Calculated properties

Crystal  Symmetry  System  Method  Result
hexagonal barium aluminum borate difluoride  P63/m  -  DFT-r2SCAN  vibrational free energy at 50 K 84 meV atom⁻¹; vibrational free energy at 100 K 82 meV atom⁻¹; vibrational free energy at 200 K 73 meV atom⁻¹; vibrational free energy at 298 K 56 meV atom⁻¹; vibrational free energy at 600 K -27 meV atom⁻¹; vibrational free energy at 1000 K -189 meV atom⁻¹
Ca2Pt3O8  R-3m  F on O's site, site 18h at 0.15 0.85 0.24  r2SCAN with HSE06 band edges  (0/+) CTL above the VBM 1.45 eV; (0/+) CTL below the CBM 1.46 eV; (-/0) CTL above the VBM 2.10 eV; (-/0) CTL below the CBM 0.82 eV